Simulation summary

r²SCAN+U+rVV10 run on TlMnScBr6 in P-31c finished: magnetic moment = 0.00 μB/formula unit
DFT-HSE06 run on Ge3Sb2O9 in P6_3/m finished: total spin moment per formula unit = 0.00 μB
DFT-HSE06 run on BePo in P6_3mc finished: magnetic moment = 0.00 μB per formula unit
DFT-HSE06 run on YbCu7Mn4AlGe3Se16 in P1 (remark: the magnetic order is undecided) finished: magnetic moment = 0.00 μB per formula unit
DFT-PBEsol run on TiVRhGa in F-43m finished: net magnetic moment = 2.94 μB/formula unit
r²SCAN+rVV10 run on PuCCl in C2/m finished: net moment per formula unit = 0.00 μB
DFT-PBEsol run on SrCoGaO6 in P-31c (remark: doubtful: two programs disagree under PBEsol; another spin order may be lower) finished: net magnetic moment per formula unit = 4.00 μB
DFT-PBEsol run on IrCoGa2 in P4/mmm finished: net moment = 0.22 μB per formula unit
r²SCAN+rVV10 run on Th5As4Te in R-3m finished: total magnetic moment = 0.00 μB per formula unit
r²SCAN+rVV10 run on Pt5GaP in P4/mmm finished: net moment per formula unit = 0.00 μB
PBE0 run on olivine LiMnPO4 (remark: in its own antiferromagnetic order) finished: total magnetic moment = 0.00 μB/formula unit
DFT-PBEsol run on La2Co4Ge3As in Amm2 (remark: another spin order may be lower) finished: magnetic moment = 2.05 μB/formula unit
DFT-PBEsol run on Sr2Fe2OS2Br2 in I4/mmm (remark: another spin order may be lower) finished: magnetic moment = 7.60 μB/formula unit
WC run on BaRhTeO6 in P312 (remark: other calculations of this phase find no net moment) finished: magnetic moment per formula unit = 1.00 μB
rev-vdW-DF2 run on MgNH in P4/nmm finished: total spin moment = 0.00 μB per formula unit
r²SCAN+U run on MnAl2AsO8 in Cmmm finished: total magnetic moment = 2.37 μB/formula unit